First-principles data

Crystal	Space group	Method	Result
La₃Ni₄Zn₇	C2/m	DFT-r2SCAN	interband imaginary permittivity ε″ at 0.5 eV 94; interband imaginary permittivity ε″ at 0.75 eV 53; interband imaginary permittivity ε″ at 1 eV 40; interband imaginary permittivity ε″ at 1.25 eV 33; interband imaginary permittivity ε″ at 1.5 eV 28; interband imaginary permittivity ε″ at 2 eV 21
Ba2Au5Ge	Imm2	DFT-r2SCAN	interband imaginary permittivity ε″ at 0.5 eV 34; interband imaginary permittivity ε″ at 0.75 eV 50; interband imaginary permittivity ε″ at 1 eV 33; interband imaginary permittivity ε″ at 1.25 eV 22; interband imaginary permittivity ε″ at 1.5 eV 15; interband imaginary permittivity ε″ at 2 eV 11
Sc₃SiN	P4/mbm	DFT-r2SCAN	interband imaginary permittivity ε″ at 0.5 eV 21; interband imaginary permittivity ε″ at 0.75 eV 17; interband imaginary permittivity ε″ at 1 eV 20; interband imaginary permittivity ε″ at 1.25 eV 16; interband imaginary permittivity ε″ at 1.5 eV 12; interband imaginary permittivity ε″ at 2 eV 10
Nb2Te2S	P21/m	DFT-r2SCAN	interband imaginary permittivity ε″ at 3 eV 14; interband imaginary permittivity ε″ at 5 eV 11
Au₄In₂AlSn₃	P3m1	DFT-r2SCAN	interband imaginary permittivity ε″ at 0.5 eV 113; interband imaginary permittivity ε″ at 0.75 eV 55; interband imaginary permittivity ε″ at 1 eV 44; interband imaginary permittivity ε″ at 1.25 eV 46; interband imaginary permittivity ε″ at 1.5 eV 40; interband imaginary permittivity ε″ at 2 eV 27
TaWCrMn	F4̄3m	DFT-r2SCAN	interband imaginary permittivity ε″ at 3 eV 25; interband imaginary permittivity ε″ at 5 eV 17
MnNiCu2	I4/mmm	DFT-r2SCAN	interband imaginary permittivity ε″ at 3 eV 15; interband imaginary permittivity ε″ at 5 eV 7.3
La₃Ge₂Cl	Immm	DFT-r2SCAN	interband imaginary permittivity ε″ at 3 eV 10; interband imaginary permittivity ε″ at 5 eV 7.5
La₄Bi₂PTe	P2/m	r²SCAN+rVV10	interband imaginary permittivity ε″ at 0.5 eV 2.5; interband imaginary permittivity ε″ at 0.75 eV 0.91; interband imaginary permittivity ε″ at 1 eV 1.6; interband imaginary permittivity ε″ at 1.25 eV 4.3; interband imaginary permittivity ε″ at 1.5 eV 7.0; interband imaginary permittivity ε″ at 2 eV 7.1
Zr₆MoPd	I4/mmm	DFT-r2SCAN	interband imaginary permittivity ε″ at 3 eV 16; interband imaginary permittivity ε″ at 5 eV 9.4
Cu₂Au₂Si	Fmm2	DFT-r2SCAN	interband imaginary permittivity ε″ at 3 eV 18; interband imaginary permittivity ε″ at 5 eV 5.9
TiRuPdAl	P4mm	DFT-r2SCAN	interband imaginary permittivity ε″ at 0.5 eV 42; interband imaginary permittivity ε″ at 0.75 eV 19; interband imaginary permittivity ε″ at 1 eV 12; interband imaginary permittivity ε″ at 1.25 eV 16; interband imaginary permittivity ε″ at 1.5 eV 24; interband imaginary permittivity ε″ at 2 eV 19
Zr₃Ag	Imm2	DFT-r2SCAN	interband imaginary permittivity ε″ at 3 eV 15; interband imaginary permittivity ε″ at 5 eV 5.9
Rh₂IrInB	P4/mmm	DFT-r2SCAN	interband imaginary permittivity ε″ at 0.5 eV 17; interband imaginary permittivity ε″ at 0.75 eV 16; interband imaginary permittivity ε″ at 1 eV 18; interband imaginary permittivity ε″ at 1.25 eV 20; interband imaginary permittivity ε″ at 1.5 eV 32; interband imaginary permittivity ε″ at 2 eV 34
YCu2Ge2	P4/nmm	DFT-r2SCAN	interband imaginary permittivity ε″ at 0.5 eV 67; interband imaginary permittivity ε″ at 0.75 eV 30; interband imaginary permittivity ε″ at 1 eV 22; interband imaginary permittivity ε″ at 1.25 eV 17; interband imaginary permittivity ε″ at 1.5 eV 19; interband imaginary permittivity ε″ at 2 eV 19
Ca2YGaO	P4/mmm	DFT-r2SCAN	interband imaginary permittivity ε″ at 0.5 eV 23; interband imaginary permittivity ε″ at 0.75 eV 16; interband imaginary permittivity ε″ at 1 eV 15; interband imaginary permittivity ε″ at 1.25 eV 14; interband imaginary permittivity ε″ at 1.5 eV 15; interband imaginary permittivity ε″ at 2 eV 16